{"compound": "tetragonal KI", "space_group": "No. 141", "method": "GGA-PBE", "cell volume (Z = 4) [Å³]": 401.0, "volume per atom [Å³]": 50.13}
{"compound": "trigonal Mg2Al2S2Se3", "space_group": "No. 164", "method": "r2SCAN+D3(BJ)", "cell volume (Z = 1) [Å³]": 196.3}
{"compound": "In2AlP2Sb", "space_group": "P3m1", "method": "r²SCAN", "cell volume (6 atoms) [Å³]": 161.3}
{"compound": "trigonal ZrNb2TaS8", "space_group": "No. 156", "method": "HSE06+D3(BJ)", "cell volume [Å³]": 227.9, "number of formula units Z": 1}
{"compound": "CaTi2O4-type MgCr2O4", "method": "PBE+U", "cell volume [Å³]": 271.0, "number of atoms in the cell": 28}
{"compound": "rhombohedral YScAsTe", "space_group": "No. 160", "method": "GGA-PBEsol", "cell volume (hexagonal axes, 12 atoms) [Å³]": 288.0}
{"compound": "alpha-Si3N4", "space_group": "No. 159", "method": "PET-MAD-S 1.6 (machine-learned potential)", "cell volume (Z = 4) [Å³]": 292.2}
{"compound": "monoclinic TiCl4", "space_group": "No. 14", "method": "optB88-vdW", "cell volume (Z = 4) [Å³]": 577.6}
{"compound": "V5Mn4Fe2", "space_group": "P4/mmm", "method": "r²SCAN", "cell volume [Å³]": 284.9, "number of formula units Z": 2}
{"compound": "3R-TaS2", "space_group": "No. 160", "method": "PBE+D3(BJ)", "cell volume (hexagonal axes, 9 atoms) [Å³]": 168.3, "volume per atom [Å³]": 18.70}
{"compound": "rhombohedral Ru2AlCu", "space_group": "No. 166", "method": "r²SCAN", "cell volume (hexagonal axes, Z = 3) [Å³]": 159.8, "volume per atom [Å³]": 13.31}
{"compound": "Hf2Ta5Ge2C6", "space_group": "P-3m1", "method": "r2SCAN+rVV10", "cell volume (Z = 1) [Å³]": 189.6, "volume per atom [Å³]": 12.64}